DFT results

pyrargyrite silver thioantimonite (R3c), holes by HSE06+SOC -> thermoelectric power at 300 K and a carrier density of 1e+18 cm⁻³ 397 μV/K, thermoelectric power at 300 K and a carrier density of 1e+19 cm⁻³ 207 μV/K, thermoelectric power at 300 K and a carrier density of 1e+20 cm⁻³ 66 μV/K
perovskite CaO<sub>3</sub>Rh (Pnma), (010) surface plane by r²SCAN -> surface energy 1.39 J m⁻²